DFT results

| formula | space group | functional | remark | result |
|---|---|---|---|---|
| ScHfIr$_{2}$ | P4/mmm | r2SCAN | metallic, and in good metals electrons carry most of the heat | electronic thermal conductivity by Wiedemann Franz at 300 K (PBEsol) 57 W/(m K); bulk over shear modulus 2.37; longitudinal sound speed 4.43 km/s; transverse sound speed 2.30 km/s; mean sound speed 2.57 km/s; Debye temperature 298 K; minimum lattice thermal conductivity 0.76 W/(m K) |
| HfZr$_{5}$C$_{6}$ | C2/m | r2SCAN | metallic, and in good metals electrons carry most of the heat | electronic thermal conductivity by Wiedemann Franz at 300 K 42 W/(m K); bulk over shear modulus 1.33; longitudinal sound speed 7.86 km/s; transverse sound speed 4.81 km/s; mean sound speed 5.32 km/s; Debye temperature 673 K; minimum lattice thermal conductivity 1.8 W/(m K) |
| LaTi$_{2}$Ir$_{2}$ | I4/mmm | r2SCAN | metallic, and in good metals electrons carry most of the heat | electronic thermal conductivity by Wiedemann Franz at 300 K 16 W/(m K); bulk over shear modulus 4.48; longitudinal sound speed 4.24 km/s; transverse sound speed 1.76 km/s; mean sound speed 1.99 km/s; Debye temperature 218 K; minimum lattice thermal conductivity 0.59 W/(m K) |
| NbPdGa | I4mm | r2SCAN | metallic, and in good metals electrons carry most of the heat | electronic thermal conductivity by Wiedemann Franz at 300 K 48 W/(m K); bulk over shear modulus 2.45; longitudinal sound speed 5.42 km/s; transverse sound speed 2.79 km/s; mean sound speed 3.12 km/s; Debye temperature 373 K; minimum lattice thermal conductivity 0.98 W/(m K) |
| Ta4V3 | P6/mmm | r2SCAN | metallic, and in good metals electrons carry most of the heat | electronic thermal conductivity by Wiedemann Franz at 300 K 12 W/(m K); bulk over shear modulus 3.39; longitudinal sound speed 4.70 km/s; transverse sound speed 2.16 km/s; mean sound speed 2.44 km/s; Debye temperature 287 K; minimum lattice thermal conductivity 0.79 W/(m K) |
| Y$_{3}$Mg$_{3}$PdCuZn | P$\bar{6}$ | r2SCAN | metallic, and in good metals electrons carry most of the heat | electronic thermal conductivity by Wiedemann Franz at 300 K 19 W/(m K); bulk over shear modulus 2.51; longitudinal sound speed 4.51 km/s; transverse sound speed 2.30 km/s; mean sound speed 2.58 km/s; Debye temperature 274 K; minimum lattice thermal conductivity 0.65 W/(m K) |